DFT results

1. Cu2Al2SSe3 (P1): hybrid DFT (HSE06) computed E_gap 2.47 eV